Computed values

MoGeSi (space group I4mm) by r²SCAN -> unit-cell volume 85.13 Å³, number of formula units Z 2
SrK4Si3O9 (space group Ama2) by r²SCAN -> unit cell volume 1042 Å³, number of formula units Z 4
AuSrO2 (space group C2/m) by HSE06 -> unit cell volume (16 atoms) 254.5 Å³
CaZn2(AsO4)2 (space group P-1) by r²SCAN -> cell volume 353.1 Å³, number of atoms in the cell 26
PbSn4GeS2Te4 (space group Cm) by PET-OMat-S (machine-learned potential) -> cell volume V 730.9 Å³, number of atoms in the cell 24
ReMo2WK2O12 (space group P4/mmm) by r²SCAN -> unit cell volume (Z = 1) 229.9 Å³
SnIn2GeN4 (space group I-42m) by PBEsol -> volume of the unit cell 239.7 Å³, number of formula units Z 2
Sn2MgK2S6 (space group C2/m) by r²SCAN+rVV10 -> unit cell volume 541.9 Å³, number of atoms in the cell 22